First-principles data

formula, space group, case, method, result
tetragonal CaYPd5Ge2, P4/mmm, -, r2SCAN, V/N 17.8 Å^3/atom
tetragonal HoBi2O4Cl, P4/mmm, -, r²SCAN with spin–orbit coupling, "intrinsic Saa(900 K) -653 μV/K; thermopower S (undoped, c direction, 900 K) -515 μV/K"
tetragonal Ni3Al2, I4/mmm, (110) surface plane, RPBE, energy of hydrogen adsorption with the revised Perdew–Burke–Ernzerhof (RPBE) functional -0.38 eV; adsorption energy of OH calculated with the RPBE functional -0.30 eV; RPBE-calculated ΔE_ads(H) − ΔE_ads(OH) -0.08 eV
C12H18, P-1, -, r2SCAN, r2SCAN-calculated gap in the absence of spin-orbit effects 4.13 eV